- Co₂VS₃ (space group P2₁/m): r2SCAN+rVV10 m*h,b 0.61 m₀, effective mass of holes at 25° to the bc-plane normal 3.9 m₀, hole effective mass at 7° from [101̄] 11 m₀
- ThPd₅Cu₂ (space group I4/mmm): r2SCAN Cu 3d electron count per atom (filled states) 9.8, occupied Cu 3d band center relative to the Fermi level -2.50 eV